DFT results

## rhombohedral Ni6Pd (11-20) [R-3m], 5.0 Å film
r²SCAN results
magnetic moment: 0.75 μ_B/atom

## monoclinic KHTeOF4 [P2_1]
r²SCAN results
band gap pressure coefficient: 20.0 meV/GPa
calculated band gap volume deformation potential: -0.40 eV
calculated dE_g^dir/d ln V: 0.04 eV
hydrostatic bulk modulus: 19.8 GPa